First-principles data

| formula | space group | case | theory | remark | result |
|---|---|---|---|---|---|
| MgSnP2O8 | #12 | - | r2SCAN meta-GGA | - | harmonic average of the effective mass of holes over crystal directions 2.036 mₑ; median ħω of optical transitions 12.66 eV |
| C16H22Br6F2N2Si | #2 | - | r2SCAN+rVV10 | doubtful | harmonic average of the effective mass of holes over crystal directions 4.835 mₑ |
| Ga5AlSb4As2 | Cm | - | r2SCAN meta-GGA | - | harmonic average of the effective mass of holes over crystal directions 0.079 mₑ |
| As2SSe2 | #12 | at 0.5 GPa | r2SCAN+D3(BJ) | - | harmonic average of the effective mass of holes over crystal directions 0.439 mₑ |